{"compound": "ZrNbSi", "space_group": "Pnma", "method": "PBEsol", "volume of the conventional unit cell [Å³]": 210.9, "number of atoms in the cell": 12}
{"compound": "Hg2Br3I", "space_group": "Cm", "method": "SevenNet-l3i5+D3(BJ) (machine-learned potential)", "cell volume (12 atoms) [Å³]": 400.3}
{"compound": "MgB2HfO6", "space_group": "R-3", "method": "LDA", "unit cell volume (hexagonal axes) [Å³]": 283.9, "number of formula units Z": 3}
{"compound": "orthorhombic CoPtNi4", "space_group": "Cmmm, #65", "method": "SevenNet-0 (machine-learned potential)", "cell volume V (12 atoms) [Å³]": 140.7, "volume per atom [Å³]": 11.73}
{"compound": "tetragonal PuIn", "space_group": "P4/mmm, #123", "method": "r²SCAN", "unit-cell volume [Å³]": 51.94, "number of formula units Z": 1, "volume per atom [Å³]": 25.97}
{"compound": "orthorhombic PSe2F", "space_group": "Amm2, #38", "method": "PBEsol", "volume of the conventional unit cell (16 atoms) [Å³]": 439.3}
{"compound": "orthorhombic CrOF", "space_group": "Pmmn, #59", "method": "r2SCAN+U+rVV10", "volume of the unit cell (Z = 2) [Å³]": 64.20}
{"compound": "monoclinic NaLaZrTiO6", "space_group": "P2/m, #10", "method": "r²SCAN", "conventional cell volume (10 atoms) [Å³]": 126.3, "volume per atom [Å³]": 12.63}